Calculated properties

Mg7Au2Sn (I4/mmm, No. 139); r2SCAN; plasma frequency: 5.56 eV; root mean square (RMS) electron velocity on the Fermi surface: 9.43 ×10⁵ m/s; ρ0 × λ: 15.4 ×10⁻¹⁶ Ω m²; min. plasma freq.: 5.13 eV; ωp,max: 5.77 eV; best-axis ρλ: 14.2 ×10⁻¹⁶ Ω m²
MoMnIrSi (F-43m, No. 216); r2SCAN; plasma frequency: 2.88 eV; root mean square (RMS) electron velocity on the Fermi surface: 4.01 ×10⁵ m/s; ρ0 × λ: 25.0 ×10⁻¹⁶ Ω m²; transport spin polarization: 56 %
Au3Zn4 (Immm, No. 71); r2SCAN; plasma frequency: 8.04 eV; root mean square (RMS) electron velocity on the Fermi surface: 12.6 ×10⁵ m/s; ρ0 × λ: 10.0 ×10⁻¹⁶ Ω m²; min. plasma freq.: 6.87 eV; ωp,max: 8.63 eV; best-axis ρλ: 9.08 ×10⁻¹⁶ Ω m²
Sr2RhPt3In4 (P-4m2); r2SCAN; plasma frequency: 3.91 eV; root mean square (RMS) electron velocity on the Fermi surface: 5.72 ×10⁵ m/s; ρ0 × λ: 19.6 ×10⁻¹⁶ Ω m²; min. plasma freq.: 3.52 eV; ωp,max: 4.09 eV; best-axis ρλ: 17.1 ×10⁻¹⁶ Ω m²
Zr5AgPb3 (P63/mcm); r2SCAN; plasma frequency: 2.55 eV; root mean square (RMS) electron velocity on the Fermi surface: 2.56 ×10⁵ m/s; ρ0 × λ: 21.6 ×10⁻¹⁶ Ω m²; min. plasma freq.: 1.68 eV; ωp,max: 3.72 eV; best-axis ρλ: 10.9 ×10⁻¹⁶ Ω m²
Ta2Nb5Co6 (R-3m, No. 166); r2SCAN; plasma frequency: 2.05 eV; root mean square (RMS) electron velocity on the Fermi surface: 1.54 ×10⁵ m/s; ρ0 × λ: 20.0 ×10⁻¹⁶ Ω m²; min. plasma freq.: 1.87 eV; ωp,max: 2.14 eV; best-axis ρλ: 18.6 ×10⁻¹⁶ Ω m²
Ga8As7N (F-43m, No. 216); r2SCAN; plasma frequency: 0.70 eV; root mean square (RMS) electron velocity on the Fermi surface: 2.54 ×10⁵ m/s; ρ0 × λ: 277 ×10⁻¹⁶ Ω m²
Sc5RuIn2 (Pbam, No. 55); r2SCAN; plasma frequency: 2.26 eV; root mean square (RMS) electron velocity on the Fermi surface: 2.47 ×10⁵ m/s; ρ0 × λ: 25.5 ×10⁻¹⁶ Ω m²; min. plasma freq.: 2.10 eV; ωp,max: 2.36 eV; best-axis ρλ: 23.7 ×10⁻¹⁶ Ω m²
BaPd2Sb2 (P4/nmm, No. 129); r2SCAN; plasma frequency: 3.98 eV; root mean square (RMS) electron velocity on the Fermi surface: 5.19 ×10⁵ m/s; ρ0 × λ: 18.1 ×10⁻¹⁶ Ω m²; min. plasma freq.: 1.69 eV; ωp,max: 4.72 eV; best-axis ρλ: 13.2 ×10⁻¹⁶ Ω m²
UIr3B2 (P6/mmm); r2SCAN; plasma frequency: 3.85 eV; root mean square (RMS) electron velocity on the Fermi surface: 4.73 ×10⁵ m/s; ρ0 × λ: 17.7 ×10⁻¹⁶ Ω m²; min. plasma freq.: 2.25 eV; ωp,max: 5.87 eV; best-axis ρλ: 7.80 ×10⁻¹⁶ Ω m²
SrCa2Ga2Si2 (Immm); r2SCAN; plasma frequency: 2.69 eV; root mean square (RMS) electron velocity on the Fermi surface: 5.44 ×10⁵ m/s; ρ0 × λ: 37.2 ×10⁻¹⁶ Ω m²; min. plasma freq.: 1.21 eV; ωp,max: 3.41 eV; best-axis ρλ: 22.3 ×10⁻¹⁶ Ω m²
SrPd2Al5 (Immm); r2SCAN; plasma frequency: 4.98 eV; root mean square (RMS) electron velocity on the Fermi surface: 7.83 ×10⁵ m/s; ρ0 × λ: 16.6 ×10⁻¹⁶ Ω m²; min. plasma freq.: 4.44 eV; ωp,max: 5.57 eV; best-axis ρλ: 14.1 ×10⁻¹⁶ Ω m²
PdAg2Au3 (Fddd, No. 70); r2SCAN; plasma frequency: 6.51 eV; root mean square (RMS) electron velocity on the Fermi surface: 10.1 ×10⁵ m/s; ρ0 × λ: 12.1 ×10⁻¹⁶ Ω m²; min. plasma freq.: 6.11 eV; ωp,max: 7.00 eV; best-axis ρλ: 10.8 ×10⁻¹⁶ Ω m²
NdNi2Ge2 (I4/mmm, No. 139); r2SCAN; plasma frequency: 4.74 eV; root mean square (RMS) electron velocity on the Fermi surface: 4.80 ×10⁵ m/s; ρ0 × λ: 11.6 ×10⁻¹⁶ Ω m²; min. plasma freq.: 4.33 eV; ωp,max: 5.48 eV; best-axis ρλ: 9.85 ×10⁻¹⁶ Ω m²
LaZn3Ga4 (P4/mmm, No. 123); r2SCAN; plasma frequency: 4.81 eV; root mean square (RMS) electron velocity on the Fermi surface: 9.53 ×10⁵ m/s; ρ0 × λ: 22.4 ×10⁻¹⁶ Ω m²; min. plasma freq.: 3.34 eV; ωp,max: 5.40 eV; best-axis ρλ: 18.7 ×10⁻¹⁶ Ω m²
Ca3Ru4Si4 (I-43m, No. 217); r2SCAN; plasma frequency: 1.76 eV; root mean square (RMS) electron velocity on the Fermi surface: 3.13 ×10⁵ m/s; ρ0 × λ: 51.7 ×10⁻¹⁶ Ω m²